Calculated properties

- Ba2Cu2NiF12 (barium copper nickel fluoride) (space group P-1, #2): r2SCAN+U enthalpy of formation -2.75 eV atom⁻¹
- half-Heusler ZrCoSb: PBEsol enthalpy of formation -0.82 eV atom⁻¹
- RuRh6Ga (space group P4/mmm): r2SCAN enthalpy of formation -0.17 eV atom⁻¹
- Sc2YAl2N5 (scandium yttrium aluminum nitride) (space group R-3m, #166): HSE06 (remark: doubtful: it includes the strain energy of another functional's geometry) enthalpy of formation -1.58 eV atom⁻¹
- GaAl4P4As (space group Cm): r2SCAN+D4 (remark: doubtful: it includes the strain energy of another functional's geometry) enthalpy of formation -0.66 eV atom⁻¹
- K3PrSb2O6 (space group P-3m1, #164): r2SCAN enthalpy of formation -2.11 eV atom⁻¹
- LiMgPtCd (space group F-43m): r2SCAN+rVV10 enthalpy of formation -0.47 eV atom⁻¹
- BaSrGa2Ge2 (space group P4mm): LDA enthalpy of formation -0.43 eV atom⁻¹
- BeAlGaTe4 (beryllium aluminum gallium telluride) (space group I-4, #82), 1:1 superlattice: rSCAN (remark: doubtful: it includes the strain energy of another functional's geometry) enthalpy of formation -0.49 eV atom⁻¹
- HfMn2Ga4 (space group I4/mmm): r2SCAN enthalpy of formation -0.29 eV atom⁻¹
- Ti5N2 (titanium nitride) (space group C2/c, #15): r2SCAN enthalpy of formation -1.23 eV atom⁻¹
- Ti3Mo2Zr3C8 (titanium molybdenum zirconium carbide) (space group P3m1, #156): SCAN (remark: doubtful: it includes the strain energy of another functional's geometry) enthalpy of formation -0.14 eV atom⁻¹